DFT results

| Formula | Symmetry | Functional | Remark | Result |
|---|---|---|---|---|
| LiBeP | P63mc | r2SCAN | - | unit cell volume (Z = 2) 72.00 Å³; volume per atom 12.00 Å³ |
| CsScMoWO8 | P3m1 | r2SCAN | - | unit cell volume (Z = 1) 239.4 Å³ |
| Ti2AgAl5 | #3 | PET-OMat-S (machine-learned potential) | - | unit cell volume (Z = 1) 132.5 Å³; volume per atom 16.56 Å³ |
| ZnSnP2 | #8 | r2SCAN | - | unit cell volume (Z = 4) 362.2 Å³ |
| LuAuGe | #186 | optB88-vdW | - | unit cell volume (Z = 2) 123.2 Å³ |
| WAs2 | C2/m | PET-OMAD-S (machine-learned potential) | - | unit cell volume (12 atoms) 200.9 Å³ |
| CaNi35Zn44 | #2 | r2SCAN | - | unit cell volume 964.8 Å³; number of atoms in the cell 80 |
| Ti4GaSn | #12 | HSE12s | - | unit cell volume (Z = 2) 204.3 Å³ |
| SrSnO3 | #12 | rigid-ion Morse (force field) | doubtful: it relaxed to a cell whose proportions differ from the given one's by over 8% | unit cell volume (Z = 4) 304.7 Å³ |
| YSc2InN4 | #139 | PET-MAD-S 1.6+D3(BJ) (machine-learned potential) | - | unit cell volume (Z = 2) 199.0 Å³; volume per atom 12.44 Å³ |
| TaNb6Pd | #139 | TM | - | unit cell volume (16 atoms) 278.7 Å³; volume per atom 17.42 Å³ |
| ordered Mg0.75Hg0.25Te | #121 | r2SCAN+rVV10 | - | unit cell volume (16 atoms) 541.3 Å³ |